* Sc<sub>2</sub>P<sub>3</sub>N<sub>7</sub> (P-42<sub>1</sub>m), negative charge carriers (e⁻): r2SCAN + spin-orbit coupling Seebeck coefficient at 300 K (doping 1e+18 per cm³) -522 μV/K, Seebeck coefficient at 300 K (doping 1e+19 per cm³) -325 μV/K, Seebeck coefficient at 300 K (doping 1e+20 per cm³) -146 μV/K, Seebeck coefficient at 300 K (doping 1e+21 per cm³) -36 μV/K